formula  space group  case  theory  remark  surface energy [J/m²]
Sr2SiS4 (010)  P2_1/m  -  DFT-r2SCAN  -  0.38
Li3TaO4 (trilithium tantalate)  C2/m  (001) slab  DFT-PBEsol  -  0.90
W2ReC3 (11-21)  P-62c  -  DFT-r2SCAN  -  3.75
Sc2GaAs  Cmcm  (010) surface  DFT-r2SCAN  -  0.82
K4SnSe4 (100)  P-43n  -  r2SCAN+rVV10  -  0.33
CaWO4 (calcium tungsten oxide)  I4_1/amd  (100) slab, top layer O, then CaWO2  DFT-r2SCAN  -  0.42
CdHg2S3  I-4m2  (100) surface, 8.3 Å film  Stillinger-Weber (force field)  -  0.75
CdGaSbSe (010)  Pca2_1  -  r2SCAN+rVV10  -  0.39
TaCoB2 (410)  Pnma  NSP calculation  DFT-r2SCAN  -  3.27
LaRuGe (001)  P4/nmm  top layer La, then Ge  DFT-r2SCAN  -  0.42
In3Al2PAs4 (100)  Imm2  film thickness 4.1 Å  r2SCAN+D3(BJ)  -  0.69
Ti4MoIr3 (100)  I4/mmm  film thickness 4.4 Å  DFT (LDA)  doubtful: it includes the strain energy of another functional's geometry  2.75